Simulation summary

When SrCaMgGa7 (space group P-4m2) is calculated with BEEF-vdW (remark: doubtful), the density of states within about 0.4 eV of the Fermi level is 0.249 states/eV per atom.
When holes in Bi2MgSe4 (space group R-3m) is calculated with r2SCAN + spin-orbit coupling (remark: The undoped crystal's own electrons and holes change the coefficient by 10 μV/K or more up to 10¹⁸ per cm³ at 600 K and up to 10¹⁹ at 900 K, and the second set's often at heavier doping and lower temperature too. Those values, of which some even have their sign reversed, hang on the gap, and on giving electrons and holes the same relaxation time. r2SCAN usually makes a gap too narrow. HSE06 gives these bands a gap of 0.51 eV), the highest power factor over relaxation time (300 K) is 2.5 ×10¹⁰ W/(m K² s).